r2SCAN+rVV10 with HSE06 band edges predicts that monoclinic GeS$_2$ (001)/cubic Ge (111) has a barrier height for holes going from the film to the substrate of -2.07 eV and a barrier height for electrons going from the substrate to the film of 0.720 eV.
r2SCAN+rVV10 predicts that monoclinic Al$_2$Ba$_2$LaP$_4$ (#12) has a bulk resistivity times mean free path along the axis where the product is largest of 90.1 ×10⁻¹⁶ Ω m².
r2SCAN gives hexagonal Ge$_3$Sr$_2$Zn (#194) (remark: metallic, and in good metals electrons carry most of the heat) a Pugh ratio (K/G) of 1.44, a speed of sound (longitudinal) of 4.41 km/s, a speed of sound (transverse waves) of 2.65 km/s, an average sound velocity of 2.93 km/s, a Debye temperature θ$_D$ of 299 K and a glass limit of κ$_{lat}$ of 0.63 W/mK.
LDA against the same mixture relaxed again gives TiCo3 (I4/mmm) (compare: mixture) a formation energy with respect to competing phases (LDA) of -33 meV per atom.
HSE06 predicts that Cl substituting for Se (site 1 of 3) in CdHgSeTe (P3m1) (1 in 9) has a calculated electronic gap between occupied and empty levels of 0.000 eV.
LDA gives tetragonal AgCo$_2$Sc (#123) a density of states N(E) averaged over approximately E$_F$ ± 0.4 eV of 1.113 states/eV per atom, a near-E$_F$ spin polarization of -77.04 % and a max. atomic spin moment m$_s$ of 1.016 μB.
rVV10 gives trigonal ordered PtS$_{0.75}$Se$_{1.25}$ (#156) (biaxial ε$_∥$ = +3%, (0001) plane) a minimum optical phonon frequency ω$_{min}$ at the Γ point (imaginary modes negative) of 26.66 1/cm.
r2SCAN gives tetragonal Ag$_2$P$_2$Si (#122) an atomic volume of 18.4 Å³ per atom.
r2SCAN+SOC gives conduction-band electrons in monoclinic F$_8$In$_2$Zn$_3$ (#12) a S (900 K, doping 1e+18 cm⁻³) of -724 μV/K, a S (900 K, doping 1e+19 cm⁻³) of -526 μV/K, a S (900 K, doping 1e+20 cm⁻³) of -330 μV/K and a S (900 K, doping 1e+21 cm⁻³) of -147 μV/K.
r2SCAN predicts that Ag3P2O7 (Imma) has a shear modulus of elasticity of 19 GPa and a tensile modulus of 53 GPa.
HSE06+SOC gives hole transport in tetragonal KNaO (#129) a max. power factor/τ (T = 300 K) of 13 ×10¹⁰ W/(m K² s), a max. power factor/τ (T = 600 K) of 26 ×10¹⁰ W/(m K² s) and a max. power factor/τ (T = 900 K) of 30 ×10¹⁰ W/(m K² s).
HSE06+SOC gives conduction-band electrons in triclinic BaO$_{13}$Ti$_6$ (#2) (remark: The electrons are so heavy that they may hop rather than move in bands, which the calculation assumes) a max. power factor/τ (T = 300 K) of 8.5 ×10¹⁰ W/(m K² s).